{"formula": "CaY3Al8", "sg": "R3m", "case": "-2% biaxial strain in the (0001) plane", "xc": "DFT-r2SCAN", "relative change in the (0001) interplanar spacing [%]": 1.217}